Within r2SCAN on a learned potential's paths, Sr vacancy (Va_Sr) diffusion in ferroelectric strontium bismuth tantalate (ion charge: 2, path: the easiest) is found to have an Em of 3.99 eV. Co_Ba in Ba4B2ON4 (Cmce) (frac. coords [0, 0.19, 0.31], Wyckoff symbol 8f) was studied in r2SCAN with HSE06 band edges, where its trap depth Ec − Et (+/2+) equals 3.67 eV, its trap level Et − Ev (0/+) equals 1.40 eV, its trap depth Ec − Et (0/+) equals 2.60 eV, its trap level Et − Ev (−/0) equals 2.29 eV and its trap depth Ec − Et (−/0) equals 1.71 eV. Within SCAN+rVV10, CeCuOS (P4/nmm) is found to have a net magnetic moment μ of 0.25 Bohr magnetons per atom. Within HSE06, UHf2Se6 (C2/m) is found to have a computed Eg of 1.24 eV. CuZn2Ga (P4/mmm) was studied in r2SCAN, where its hyperbolic window width equals 0.00 eV and its mean imaginary part of the interband dielectric function from 800 to 2500 nm equals 45. Within r2SCAN, Mn3Ga2Al2 (C2/m) is found to have an ωp of 2.90 eV, a root mean square (RMS) electron velocity on the Fermi surface of 3.45 ×10⁵ m/s, a ρλ of 21.5 ×10⁻¹⁶ Ω m², a minimum plasma frequency of 2.48 eV, a max. plasma freq. of 3.15 eV and a resistivity scaling figure of merit ρλ for the best axis of 17.8 ×10⁻¹⁶ Ω m². LaSc2Zr (P4/mmm) was studied in r2SCAN, where its absolute value of eQV_zz/h at the scandium nucleus equals 2.36 MHz, its highest Sc NQR frequency equals 0.505 MHz, its electric field gradient Vzz at Zr equals 4.88 ×10²¹ V/m², its (Vxx − Vyy)/Vzz at the Zr site equals 0.00, its absolute value of eQV_zz/h at the zirconium nucleus equals 20.8 MHz and its highest Zr NQR frequency equals 6.23 MHz. Within HSE06, Br_Te in pyrite-type magnesium ditelluride is found to have a trap level Et − Ev (0/+) of 0.20 eV, a trap depth Ec − Et (0/+) of 1.62 eV, a trap level Et − Ev (−/0) of 0.88 eV and a trap depth Ec − Et (−/0) of 0.93 eV. InSb3Te6 (P21/m) was studied in r2SCAN+rVV10, where its density equals 6.20 g/cm³, its formation energy with respect to competing phases equals 21 meV atom⁻¹ and its E_coh per atom equals 2.79 eV atom⁻¹. Cs2TlGaCl6 (Fm-3m) was studied in r2SCAN+rVV10, where its conduction-band density-of-states effective mass equals 0.97 m0, its conduction band effective density of states Nc at 300 K equals 2.4e+19 cm^-3, its energy offset of the second conduction band from the first equals 2.78 eV, its valence-band hole effective mass equals 0.76 m0, its density of states effective mass of holes equals 2.6 m0 and its VB effective density of states at 300 K equals 1.1e+20 cm^-3. Ge on Si's site next to interstitial Co in diamond cubic Si (Fd-3m) was studied in HSE06, where its binding energy Eb (p-type limit, EF = Ev, positive if bound) equals -0.01 eV, its binding energy Eb (EF = Ev + Eg/2, positive if bound) equals -0.01 eV, its binding energy Eb (n-type limit, EF = Ec, positive if bound) equals -0.06 eV and its binding energy Eb (neutral defects, positive if bound) equals -0.05 eV. Within r2SCAN with HSE06 band edges, Se on P's site in CaGa2P2 (P63/mmc) (in the growth that favours it most) (remark: further charges may be stable) is found to have a formation energy at the VBM for charge state +1 of 1.58 eV, a formation energy at the VBM for charge state 0 of 2.32 eV and a formation energy at the VBM for charge state -1 of 2.97 eV. Within r2SCAN+rVV10, C2H4N12 (P21/c) is found to have an average C Bader charge of 1.53 e, an average H Bader charge of 0.47 e and an average N Bader charge of -0.41 e. WMn4Al3 (P4/mmm) was studied in r2SCAN, where its largest magnetic moment from the spin density integrated over an atomic sphere equals 3.14 μ_B. Within r2SCAN+rVV10, a Ti3AlC2(0001) [P63/mmc]/CdF2(110) [Fm-3m] stack (remark: this method failed a lab check: work of separation) is found to have an ideal work of separation of 3.71 J/m^2. Within r2SCAN+rVV10, AuSn6Se3S2 (C2/m) is found to have a 400–700 nm absorption cross section per volume of a sphere in water in the small-particle limit of 13 μm²/μm³ and a 700–1350 nm absorption cross section per volume of a sphere in water in the small-particle limit of 4.9 μm²/μm³. CrCoSi2 (P21) was studied in r2SCAN, where its B equals 195 GPa. Within r2SCAN, wurtzite cadmium telluride (uniaxially strained by -1% along [0001]) is found to have a ΔE vs. the undeformed cell of 0.595 meV atom⁻¹ and an axial stress under uniaxial loading (tensile positive) of -0.538 GPa. Within PBEsol, U2Ni2In (P4/mbm) is found to have a density of states within about 0.2 eV of the Fermi energy of 2.386 states/eV per atom, a spin polarisation in the vicinity of the Fermi level of 69.43 % and a maximum atom-resolved spin moment of 1.025 μ_B. Within r2SCAN, Ba3ZnGa4 (Pmmn) is found to have a perceptual lightness L* of 77, an a* of -4, a b* value of 3 and a metric chroma C*ab of 5. Within r2SCAN+SOC, BiSbTe (Pnma) (remark: The undoped crystal's own electrons and holes change the coefficient by 10 μV/K or more up to 10²⁰ per cm³ at 300 K, up to 10²⁰ at 600 K and up to 10²¹ at 900 K, and the second set's often at heavier doping and lower temperature too. Those values, of which some even have their sign reversed, hang on the overlap, and on giving electrons and holes the same relaxation time. r2SCAN can close a real gap. HSE06 gives these bands no gap) is found to have an undoped thermopower at 300 K with ∇T along c of 46 uV/K, an undoped thermopower at 600 K with ∇T along c of 46 uV/K and an undoped thermopower at 900 K with ∇T along c of 29 uV/K. Y5Sc (P-62m) was studied in r2SCAN, where its mean imaginary part of the interband dielectric function from 800 to 2500 nm equals 26. Within HSE06, TiSi2C3 (P63mc) (uniaxially strained by +1% along [0001]) is found to have a computed Eg of 1.78 eV. Interstitial O in Mg6GeO8 (Fm-3m) (in the growth that favours it most) was studied in r2SCAN with HSE06 band edges, where its formation energy at the VBM for charge state +1 equals 2.13 eV, its formation energy at the VBM for charge state 0 equals 3.66 eV, its formation energy at the VBM for charge state -1 equals 8.17 eV and its formation energy at the VBM for charge state -2 equals 13.68 eV.